With HSE06, we obtain for SrCaZr2O6 (Imm2) (on the lattice of SrCaTi2O6) a lowest zone-center optical phonon frequency (negative if imaginary) of -91.43 cm⁻¹.